We ran r2SCANh on Sc₂FeCuO₅ [P6̄m2] and found that its volume of the unit cell (Z = 1) is 107.2 Å³ and its volume per atom is 11.91 Å³. We ran r2SCAN meta-GGA on defect chalcopyrite Ga₂ZnS₄ [I4̄] and found that its volume of the conventional unit cell is 293.3 Å³ and its number of atoms in the cell is 14.